Calculated properties

| compound | symmetry | system | theory | remark | result |
|---|---|---|---|---|---|
| Li$_2$FeV(P$_2$O$_7$)$_2$ | No. 1 | - | r2SCAN+U | - | nearest neighbours (P–O) 1.51 Å; nearest neighbours (Li–O) 1.94 Å; nearest neighbours (Fe–O) 1.95 Å; nearest neighbours (V–O) 1.96 Å |
| CaSe3 | Pc | - | MS-PBEl | - | hole mass (harmonic mean over directions) 0.333 m_e |
| IrPd$_3$ | No. 139 | - | r²SCAN | - | resistivity times mean free path along worst axis 10.0 ×10⁻¹⁶ Ω m² |
| ZnBe$_2$Se$_3$ | No. 9 | zinc-site gadolinium, in the growth that favours it most | r2SCAN with HSE06 band edges | - | formation energy with Fermi level in mid gap 2.25 eV |
| BiP2O6 | Cmcm | - | r²SCAN | - | absorption of a small sphere in water (400 to 700 nm) 0.39 μm²/μm³; absorption of a small sphere in water (700 to 1350 nm) 11 μm²/μm³ |
| MnFeAl$_2$ | No. 123 | +1% biaxial strain in the (100) plane | LDA (VWN) | - | density of states within about 0.2 eV of the Fermi level 0.881 states/eV per atom; mean Fermi velocity 2.591 10⁵ m/s; spin polarisation near the Fermi level -44.90 %; largest spin moment on one atom 2.135 μB |
| Ni$_2$RuSe$_4$ | No. 2 | - | r²SCAN | - | formation energy -0.35 eV/atom |
| KZr2Te6 | Amm2 | - | r2SCAN+rVV10 | - | formation energy -0.97 eV/atom |
| NaInSe$_2$ | No. 166 | - | Boltzmann equation in r2SCAN | - | share of the lattice thermal conductivity that is tunnelling between modes at 300 K by the Boltzmann equation in r2SCAN 9.39 %; ratio of the best direction's lattice thermal conductivity to the worst's at 300 K by the Boltzmann equation in r2SCAN 2.05; lattice thermal conductivity in its worst direction at 300 K by the Boltzmann equation in r2SCAN 1.13 W/(m K); mean width of the phonons, as a share of their frequency, at 300 K by the Boltzmann equation in r2SCAN 3.62 %; mean lattice thermal conductivity in r2SCAN at 300 K 1.92 W/(m K) |
| PdZn$_5$(10$\bar{1}$0) surface | No. 189 | 4.1 Å film | HSE | - | calculated band gap 0.00 eV |
| Mg$_2$PbSiAs$_4$ | No. 82 | - | PET-OMat-S (machine-learned potential) | - | lowest optical phonon at the zone centre (negative if imaginary) 59.67 cm⁻¹ |
| Ba2GdInSe5 | Cmc21 | - | r2SCAN+rVV10 | - | nearest neighbours (In–Se) 2.52 Å; nearest neighbours (Gd–Se) 2.78 Å; nearest neighbours (Ba–Se) 3.26 Å |
| C$_{14}$H$_{12}$F$_3$NO$_4$ | No. 2 | - | r2SCAN+rVV10 | - | nearest neighbours (C–H) 1.08 Å; nearest neighbours (C–O) 1.22 Å; nearest neighbours (C–N) 1.31 Å; nearest neighbours (C–F) 1.34 Å; nearest neighbours (C–C) 1.37 Å |
| BaMo$_2$O$_5$(SeO$_3$)$_2$ | No. 36 | at 300 K | r²SCAN | - | cubic forces at classical thermal displacements percent of harmonic 15 |
| Ta$_2$Nb$_3$Mo$_2$ | No. 166 | - | r²SCAN | - | interband ε2 (3 eV) 20; interband ε2 (5 eV) 21 |
| Hg$_5$ZnTe$_6$ | No. 156 | mercury-site indium (site 3 of 5), 1 in 15 | LDA | doubtful: it includes the strain energy of another functional's geometry | substitution energy 0.13 eV |